PBEsol predicts that NaTl-type LiZn (space group Fd-3m) has a unit cell volume of 222.1 Å³, a number of formula units Z of 8 and a volume per atom of 13.88 Å³.
PBEsol predicts that Sn₃Ge₂Si (space group P3m1, no. 156) has a unit cell volume (6 atoms) of 168.4 Å³.
PET-OMat-S (machine-learned potential) predicts that TiWO₅ (space group I4mm, no. 107) has a unit cell volume (14 atoms) of 252.2 Å³.
r2SCAN predicts that K₅Ag₃F₁₂ (space group P1̄, no. 2) has a unit cell volume of 331.4 Å³, a number of formula units Z of 1 and a volume per atom of 16.57 Å³.
r2SCAN gives CaFe2B4 (space group Immm) a unit cell volume (14 atoms) of 143.5 Å³.
PBEsol predicts that zincblende gallium nitride (space group F4̄3m, no. 216) has a unit cell volume of 90.91 Å³ and a number of atoms in the cell of 8.
r²SCAN+rVV10 predicts that Zr₅TlB₈Bi (space group P3m1, no. 156) has a unit cell volume of 399.9 Å³ and a number of atoms in the cell of 30.
Stillinger-Weber (force field) gives Cd₂SSe (space group P3m1, no. 156) a unit cell volume of 104.9 Å³ and a number of formula units Z of 1.
r2SCAN predicts that PtAuO₂ (space group P2/m, no. 10) has a unit cell volume (8 atoms) of 113.1 Å³ and a volume per atom of 14.13 Å³.
PBE gives Cs₃GdI₆ (space group R3̄, no. 148) a unit cell volume (hexagonal axes, 30 atoms) of 1853 Å³.
r²SCAN+U predicts that AgVTeO6 (space group P-31c) has a unit cell volume (Z = 2) of 226.8 Å³.
EAM (force field) predicts that AgCuAl (space group P3m1, no. 156) has a unit cell volume (Z = 1) of 46.09 Å³ and a volume per atom of 15.36 Å³.